Simulation summary

* MnZrO3 (R-3): HSE03 net moment 0.00 μB/formula unit
* GeNbO (P21/c, #14): r2SCAN (remark: the magnetic order is undecided) magnetic moment 0.0 μB/formula unit
* Al8Fe4Ca (I4/mmm, #139): r2SCAN magnetic moment per formula unit 7.86 μB
* GeSi2P4 (I-42m, #121): r²SCAN+rVV10 magnetic moment per formula unit 0.00 μB
* WO2F (C2/c, #15): r²SCAN+U total magnetic moment per formula unit 0.00 μB
* SnBeO3 (R-3c, #167): r2SCAN magnetic moment 0.00 μB per formula unit
* LiMnO4 (lithium permanganate) (C2/m, #12): r²SCAN+rVV10 total magnetic moment 0.00 μB/formula unit
* Mn6NbTa2Ti3Ge5Si (Amm2, #38): r2SCAN total spin moment 16.41 μB/formula unit
* MgCoTi2 (F-43m, #216): PBEsol (remark: doubtful: a reported test of magnetic order or of stability may not show what is said of it; another spin order may be lower) net moment per formula unit 1.17 μB
* Mn3Ge (P63/mmc, #194): r2SCAN net magnetic moment per formula unit 5.58 μB
* Bi2CeO4Se (P4/mmm, #123): r²SCAN+rVV10 magnetic moment 0.00 μB per formula unit
* CaLaGe (P-62m): r2SCAN net moment 1.00 μB per formula unit
* HgTl2O2 (I4/mmm, #139): r²SCAN+rVV10 total spin moment 0.00 μB per formula unit
* CuNiCoTi (P4mm, #99): mBEEF (remark: another spin order may be lower) total magnetic moment per formula unit 0.59 μB
* Sr3(AsO4)2 (strontium arsenate) (R-3m, #166): HSE06 magnetic moment 0.00 μB per formula unit
* RbZr2Au3Ga3 (P-6m2): r²SCAN+rVV10 magnetic moment 0.00 μB/formula unit
* HgBe15Ge16P32 (P-4, #81): HSE06 magnetic moment 0.00 μB/formula unit
* Bi2Sr3O (Cmcm, #63): r²SCAN+rVV10 net magnetic moment per formula unit 0.00 μB
* Li9CuO10 (C2/m, #12): PBE total spin moment 0.00 μB/formula unit
* Rh2GeSi (P21/m): r2SCAN total magnetic moment 0.00 μB per formula unit
* Cs2BrClF2 (R-3m, #166): r2SCAN total magnetic moment per formula unit 0.00 μB
* perovskite potassium nickel trifluoride: PW91 total magnetic moment 0.00 μB/formula unit
* Cu2TlKS2 (P4/nmm, #129): r2SCAN magnetic moment 0.00 μB/formula unit
* Ga3AgAs2Se2 (P-4m2, #115): r²SCAN+rVV10 magnetic moment 0.00 μB/formula unit
* BaCu3O4 (Cmmm): HSE06 total magnetic moment 0.00 μB per formula unit
* Hg3Yb (P63/mmc, #194): r2SCAN total spin moment 0.00 μB/formula unit
* CaCuSi (P63/mmc): r2SCAN net magnetic moment 0.00 μB/formula unit
* Mn2Br3F (C2/m, #12): r²SCAN+U+rVV10 net magnetic moment 0.00 μB/formula unit
* Ba4BiSbTe (I212121): optB86b-vdW total spin moment 0.00 μB per formula unit
* Rh2SrSe4 (Pmmn, #59): r2SCAN total magnetic moment 0.00 μB/formula unit
* RuLa2LiO6 (P21/c, #14): r2SCAN total spin moment 0.00 μB/formula unit
* RbAsSe2 (P21/c, #14): r2SCAN net magnetic moment 0.00 μB/formula unit